crystal	space group	method	remark	result
Mn2FeSn3	Cmmm	r2SCAN	-	magnetic moment 0.00 μB/formula unit
monoclinic Cu2MnTi2O8	C2, #5	r²SCAN+U	the magnetic order is undecided	magnetic moment per formula unit 0.00 μB
tetragonal GdCoAl4Si2	P4/mmm, #123	r2SCAN	-	M_tot per f.u. 0.00 μB
Ag2ZnNiO4	C2/c	r2SCAN	-	total spin moment 0.00 μB per formula unit
MnIr2Al3	P4/mmm	HSE12	other calculations of this phase find no net moment	magnetic moment 3.38 μB/formula unit
trigonal Ar2Hg	P-3m1, #164	r²SCAN+D4	-	magnetic moment 0.00 μB/formula unit
monoclinic Ag2ScInS4	P2/m, #10	r²SCAN+rVV10	-	total magnetic moment 0.00 μB per formula unit
trigonal SnSbTe	P3m1, #156	r²SCAN+rVV10	-	total magnetic moment 0.00 μB per formula unit
orthorhombic V6CrFe	Cmmm, #65	r2SCAN	-	magnetic moment 0.00 μB/formula unit
rhombohedral K4Al6O11	R3, #146	r2SCAN	-	total spin moment 0.00 μB per formula unit
rhombohedral Mn3WO6	R-3, #148	optB88-vdW+U	not the ground state	magnetic moment per formula unit 15.0 μB
cubic Mo2AuSe4	Fd-3m, #227	N12	not the ground state	total spin moment per formula unit 1.84 μB
NiFe	P4/mmm	r2SCAN	-	magnetic moment 3.47 μB per formula unit
tetragonal NbCu2	I4/mmm, #139	r2SCAN	-	magnetic moment 0.00 μB/formula unit
Sr2EuWO6	P21/c	r2SCAN	-	total magnetic moment 7.0 μB/formula unit
Rb2Zn5As4	Cmcm	r²SCAN+rVV10	-	total magnetic moment 0.00 μB per formula unit